First-principles data

SevenNet-l3i5 (machine-learned potential) predicts that ordered CuS0.5Te0.5 in R3m (remark: without LO-TO splitting) has a top zone-centre optical mode of 314 cm⁻¹. r²SCAN gives Y4Te3S4 in C2/m (+3.6% shear strain between [100] and [010]) (remark: without LO-TO splitting) a top zone-centre optical mode of 320 cm⁻¹.